Simulation summary

- monoclinic Eu₂O₂Br (C2/m), 151Eu Mössbauer spectroscopy: r2SCAN site-averaged isomer shift δIS (rel. to EuF₃) -5.1 mm/s